With r2SCAN shifted to the HSE06 gap, we obtain for KTlGeO4 [P21/m, monoclinic] a n∞ of 1.87, a high-frequency dielectric constant of 3.50, a refractive index at a wavelength of 589 nm of 1.95, a Δn (long-wavelength limit) of 0.125, a birefringence (λ = 589 nm) of 0.144 and a lowest photon energy with direct absorption coefficient α_dir ≥ 1 μm⁻¹ of 2.70 eV.